A Cu antisite on the Cd site in stannite Cu2CdSnS4 (No. 121) (growth conditions giving the lowest defect formation energy) was studied in r2SCAN with HSE06 band edges, where its formation energy (charge 0, Fermi level at VBM) equals 0.73 eV and its formation energy (charge -1, Fermi level at VBM) equals 0.84 eV.
Interstitial H in CaP4O11 (Cmce) (in the growth that favours it most) was studied in r2SCAN with HSE06 band edges, where its formation energy (charge +1, Fermi level at VBM) equals -2.23 eV, its formation energy (charge 0, Fermi level at VBM) equals 2.70 eV and its formation energy (charge -1, Fermi level at VBM) equals 5.75 eV.
Within r2SCAN+rVV10 with HSE06 band edges, interstitial H in K5AuP2 (P63/mmc) (in the growth that favours it most) (remark: further charges may be stable) is found to have a formation energy (charge +1, Fermi level at VBM) of 0.16 eV, a formation energy (charge -1, Fermi level at VBM) of 1.43 eV and a formation energy (charge -2, Fermi level at VBM) of 3.39 eV.
Within r2SCAN with HSE06 band edges, a Zn antisite on the Ta site in Zn2TaN3 (No. 36) (chemical potentials set by the host's decomposition products) is found to have a formation energy (charge +3, Fermi level at VBM) of 1.01 eV, a formation energy (charge +2, Fermi level at VBM) of 1.63 eV, a formation energy (charge 0, Fermi level at VBM) of 4.69 eV, a formation energy (charge -2, Fermi level at VBM) of 7.38 eV and a formation energy (charge -3, Fermi level at VBM) of 9.71 eV.
A Ga antisite on the As site in Ga2Al2As2O9 (No. 55) (growth conditions giving the lowest defect formation energy) was studied in r2SCAN with HSE06 band edges (remark: further charges may be stable), where its formation energy (charge 0, Fermi level at VBM) equals 1.60 eV, its formation energy (charge -1, Fermi level at VBM) equals 4.83 eV and its formation energy (charge -2, Fermi level at VBM) equals 8.97 eV.
Within r2SCAN with HSE06 band edges, a F substitutional on O in Mg6GeO8 (No. 225) (site 24e, (x, y, z) = (0.23, 0, 0), μ limit with the lowest defect E_form) is found to have a formation energy (charge +1, Fermi level at VBM) of -2.63 eV, a formation energy (charge 0, Fermi level at VBM) of 2.72 eV and a formation energy (charge -1, Fermi level at VBM) of 7.84 eV.
A Sb antisite on the Bi site in Bi3SbO7 (No. 2) (2i site, fractional coordinates 0.26, 0.5, 0.88, growth regime where this defect forms most readily) was studied in r2SCAN with HSE06 band edges (remark: further charges may be stable), where its formation energy (charge +2, Fermi level at VBM) equals -2.17 eV, its formation energy (charge +1, Fermi level at VBM) equals -0.68 eV and its formation energy (charge 0, Fermi level at VBM) equals 0.19 eV.
Within r2SCAN with HSE06 band edges, an As interstitial in scheelite-type LaAsO4 (growth conditions giving the lowest defect formation energy) is found to have a formation energy (charge +5, Fermi level at VBM) of -6.58 eV, a formation energy (charge +4, Fermi level at VBM) of -5.55 eV, a formation energy (charge +3, Fermi level at VBM) of -4.32 eV, a formation energy (charge +2, Fermi level at VBM) of -0.99 eV, a formation energy (charge +1, Fermi level at VBM) of 1.30 eV and a formation energy (charge 0, Fermi level at VBM) of 5.79 eV.